Calculated properties

## bcc niobium(110) on top of tetragonal tin dioxide (100)
r²SCAN+rVV10 results
remark: this method failed a lab check: work of separation
work of separation: 4.38 J m-2

## BaSrAl2Si2N6 in Pmc21
DD-RSH-CAM results
calculated electronic band gap from the dielectric-dependent range-separated hybrid DD-RSH-CAM: 4.48 eV

## TaMoAs4 in Cm
r2SCAN meta-GGA results
bulk modulus B: 144 GPa

## Y2Co2Pd in I4/mmm
DFT (PBEsol) results
magnetization M: 0.00 Bohr magnetons per atom

## Cr2NiAg2S6 in C2/m
r2SCAN meta-GGA results
largest spin magnetic moment in an atom-centered sphere: 2.61 μB

## Cs2SrMnBr6 in P-3m1, (10-10) surface, 20.0 Å film
HSE06 hybrid DFT results
magnetization M: 0.50 Bohr magnetons per atom

## Al5Mn in P-62m, (10-10)-oriented surface, 4.0 Å film
r2SCAN meta-GGA results
largest local magnetic moment (spin contribution): 3.516 μB

## BaCo2Ge2 in I4/mmm
r2SCAN meta-GGA results
root-mean-square displacement of Ba along one axis at 0 K: 0.039 angstrom
root-mean-square displacement of Co along one axis at 0 K: 0.044 angstrom
root-mean-square displacement of Ge along one axis at 0 K: 0.042 angstrom

## BiCa2Sb in R3m, 121Sb Mössbauer spectroscopy
r²SCAN+rVV10 results
isomeric shift of Sb referred to InSb: 0.63 mm/s
signed quadrupole coupling constant (QCC) of Sb: -18.16 mm/s
antimony electric field gradient (V_zz): 41.4 ×10²¹ V/m²
Sb-site field-gradient asymmetry parameter: 0.00

## In2CuAgS4 in I-4
r²SCAN shifted to the HSE06 gap results
zero-frequency electronic refractive index: 2.63
ε_∞: 6.89
real part of the complex refractive index at 589 nm: 2.75
static electronic birefringence: 0.024
birefringence value (Δn) at λ = 589 nm: 0.090
lowest photon energy with direct absorption coefficient α_dir ≥ 1 μm⁻¹: 1.31 eV

## Ti5Zr in P-62m
r2SCAN meta-GGA results
ε_1 at 633 nm: -0.02
imaginary permittivity ε″ at 633 nm: 31

## Ag3GeS4 in Pmn21, (110)-oriented surface, 10.2 Å film
DFT (PBEsol) results
specific surface energy: 0.19 J m-2